Computed values

GeS2 (space group I-42d, No. 122), S monovacancy, at the chemical potential limit most favorable to the defect by r2SCAN with HSE06 band edges => formation energy with Fermi level in mid gap 0.98 eV